Simulation summary

- tetragonal SrCaTi2O6 (No. 121): rigid-ion Morse (force field) conventional cell volume 234.0 Å³, number of formula units Z 2
- tetragonal HoCo2As2 (No. 129): PBE unit cell volume 156.3 Å³, number of atoms in the cell 10
- tetragonal LiAgAl2Se4 (No. 82): BEEF-vdW volume of the conventional unit cell 396.3 Å³, number of atoms in the cell 16, volume per atom 24.77 Å³
- triclinic SnPbSi4Ge6 (No. 1): GFN1-xTB (tight binding) unit-cell volume (12 atoms) 301.5 Å³
- RbPd4AuP2 (I4/mmm): r2SCAN unit-cell volume (16 atoms) 420.3 Å³
- tetragonal GaAl8 (No. 139): r2SCAN unit cell volume 288.2 Å³, number of formula units Z 2
- tetragonal KLiSn4Cl10 (No. 97): PBEsol volume of the unit cell 805.1 Å³, number of formula units Z 2
- tetragonal BaIr2Al2 (No. 139): r2SCAN unit cell volume 199.4 Å³, number of formula units Z 2